Simulation summary

At the SevenNet-0 (machine-learned potential) level, tetragonal Cd1 Pb1 Sn2 Te4 (#139) shows a unit cell volume (16 atoms) of 520.7 Å³. At the PET-OMat-S (machine-learned potential) level, rhombohedral Co3 Pt2 Si10 (#166) shows a unit cell volume (hexagonal axes, Z = 3) of 638.9 Å³ and a volume per atom of 14.20 Å³.